Simulation summary

Task: estimate the HSE06+D3(BJ) result for ZrPtSTeSe2 [Cm, monoclinic] (remark: doubtful: it includes the strain energy of another functional's geometry).
Answer: mixing energy relative to ZrPtSSe3 and ZrPtSTe3 in the Pm structure 22.17 meV/atom